First-principles data

We ran PBEsol on wurtzite MgSe (P63mc) and found that its energy relative to the rocksalt structure is 44.41 meV/atom.